- NaCl-type lutetium bismuthide: r2SCAN meta-GGA magnetic moment 0.00 μB/formula unit